Simulation summary

Task: estimate the r2SCAN meta-GGA result for hexagonal Ca₃SiO₅ [P6₃mc].
Answer: total magnetic moment per formula unit 0.00 μB

Q: What does r2SCAN meta-GGA give for spinel Cr₂CoO₄ [Fd3̄m]?
A: The total magnetic moment per formula unit is 0.00 μB.

Task: estimate the r2SCAN meta-GGA result for rhombohedral TiMoP₃O₁₂ [R3c] (remark: the magnetic order is undecided).
Answer: total magnetic moment per formula unit 1.00 μB

Q: What does r2SCAN meta-GGA give for Sc2InAl [P4/mmm]?
A: The total magnetic moment per formula unit is 0.00 μB.

Q: What does PBEsol+SOC give for monoclinic VMg₂O₄ [C2/m] (remark: another spin order may be lower)?
A: The total magnetic moment per formula unit is 1.00 μB.

Q: What does r²SCAN+rVV10 give for orthorhombic TbSeO₃Cl [Pnma] (remark: 4f moments left out)?
A: The total magnetic moment per formula unit is 0.00 μB.

Q: What does r2SCAN meta-GGA give for 1T-Sc₂CCl₂?
A: The total magnetic moment per formula unit is 0.00 μB.

Q: What does r²SCAN+U give for orthorhombic Co₅LiF₁₂ [Cmmm]?
A: The total magnetic moment per formula unit is 4.00 μB.

Task: estimate the r²SCAN+rVV10 result for tetragonal IrBaLi [P4/nmm].
Answer: total magnetic moment per formula unit 0.00 μB

Q: What does r²SCAN+rVV10 give for monoclinic ZnMn₂As₂ [C2/m]?
A: The total magnetic moment per formula unit is 0.00 μB.

Task: estimate the r²SCAN+rVV10 result for monoclinic Cs₃AsTe₃ [P2₁/m].
Answer: total magnetic moment per formula unit 0.00 μB

Task: estimate the r2SCAN meta-GGA result for Mn6Fe6CoNi2 [Cm] (remark: doubtful: the cell isn't fully relaxed; another spin order may be lower).
Answer: total magnetic moment per formula unit 41.85 μB

Task: estimate the HSE06 hybrid DFT result for cubic CrCuK₂F₆ [Fm3̄m] (remark: the magnetic order is undecided).
Answer: total magnetic moment per formula unit 0.00 μB

Q: What does r2SCAN meta-GGA give for Lu6FeSb2 [P-62m]?
A: The total magnetic moment per formula unit is 0.89 μB.

Q: What does r²SCANh give for monoclinic AgKC₂O₅ [P2₁]?
A: The total magnetic moment per formula unit is 0.00 μB.

Q: What does r²SCAN+rVV10 give for SiTe [C2/m]?
A: The total magnetic moment per formula unit is 0.00 μB.